DFT results

- triclinic C14H14CuN2O6 (P-1): r2SCAN+rVV10 magnetic moment 0.03 μB per atom
- inverse perovskite Tm3InN: r2SCAN+rVV10 (remark: 4f moments left out) magnetic moment 0.00 μB per atom
- monoclinic Ac5U2S12 (C2/m): r2SCAN+rVV10 magnetic moment 0.00 μB per atom
- orthorhombic Co2HfSnO6 (Pba2): r2SCAN+U+rVV10 magnetic moment 0.00 μB per atom
- orthorhombic PbCu2SeS2 (Cmc2_1): DFT-r2SCAN magnetic moment 0.00 μB per atom
- ZrVB2 (Amm2): DFT-r2SCAN magnetic moment 0.00 μB per atom
- tetragonal LaTh4GaAs4 (I4/m): r2SCAN+rVV10 magnetic moment 0.00 μB per atom
- Fe7Ir (P4/mmm): DFT-r2SCAN magnetic moment 2.48 μB per atom
- rhombohedral CuPd3O6 (R3): DFT-r2SCAN magnetic moment 0.10 μB per atom
- rhombohedral Cs3Ac3USe8 (R-3m): r2SCAN+rVV10 magnetic moment 0.00 μB per atom
- rhombohedral MgVBr6 (R-3), +3% biaxial strain parallel to (0001): DFT-PBEsol magnetic moment 0.12 μB per atom
- orthorhombic LaEuAl2O6 (Imm2): DFT-r2SCAN magnetic moment 0.60 μB per atom
- Hf3Fe2Co (P4/mmm): DFT-r2SCAN magnetic moment 0.00 μB per atom
- tetragonal CeCu2O4 (I4_1/a): r2SCAN+U magnetic moment 0.00 μB per atom
- orthorhombic silicon diphosphide (Pnnm): DFT-r2SCAN magnetic moment 0.00 μB per atom
- orthorhombic NiMnSb2O8 (Cmmm): DFT (LDA) magnetic moment 0.41 μB per atom
- monoclinic Tl3MnSn2Te6 (C2/m): r2SCAN+rVV10 magnetic moment 0.33 μB per atom
- trigonal Bi3Te2Se (P-3m1): r2SCAN+D4 magnetic moment 0.00 μB per atom
- tetragonal La2FeAlO6 (I4/m): DFT-HSE06 (remark: not the ground state; doubtful: two programs disagree under PBEsol) magnetic moment 0.50 μB per atom
- hexagonal YbMnGe (P-62m): DFT-r2SCAN magnetic moment 0.00 μB per atom
- orthorhombic NiIr3Ga3 (Cmmm): DFT-r2SCAN magnetic moment 0.11 μB per atom
- monoclinic Fe5TiO9 (Cc): DFT-r2SCAN magnetic moment 0.00 μB per atom
- tetragonal Ti4NbN4 (I4/m): DFT-PBEsol magnetic moment 0.00 μB per atom
- orthorhombic LiCa2Si3 (Fmmm): DFT-r2SCAN magnetic moment 0.00 μB per atom
- orthorhombic Am2Ti2O7 (Cmc2_1): DFT-r2SCAN magnetic moment 1.09 μB per atom
- monoclinic MnNiS4 (C2/m): DFT-HSE06 magnetic moment 0.50 μB per atom
- orthorhombic WCoSi (Pnma): DFT-r2SCAN (remark: the magnetic order is undecided) magnetic moment 0.00 μB per atom
- orthorhombic NdNiGa2 (Cmmm): r2SCAN+rVV10 (remark: 4f moments left out) magnetic moment 0.00 μB per atom
- BaEuZr2O6 (P4/mmm): DFT-r2SCAN magnetic moment 0.70 μB per atom
- monoclinic Co2ReTe4 (C2/m): r2SCAN+rVV10 magnetic moment 0.00 μB per atom
- SnMoO4 (P21/c): DFT-r2SCAN magnetic moment 0.00 μB per atom
- orthorhombic Sc5In6 (Immm): DFT-r2SCAN magnetic moment 0.11 μB per atom